r²SCAN+rVV10 run on Ba2AuAs3 (space group Fmmm) finished: energy above hull = 79 meV/atom, cohesive energy = 3.86 eV/atom, states at Fermi level = 0.32 per eV per atom, unenhanced Sommerfeld coefficient = 4.56 mJ/(mol K²), density = 6.88 g/cm³, formation energy with spin-orbit coupling = -0.961 eV/atom
r²SCAN run on Mg₅Pd₄Ag (space group P4/mmm, tetragonal) finished: energy above hull = 0.0 meV/atom, cohesive energy = 3.40 eV/atom, states at Fermi level = 0.34 per eV per atom, unenhanced Sommerfeld coefficient = 8.1 mJ/(mol K²), density = 6.73 g/cm³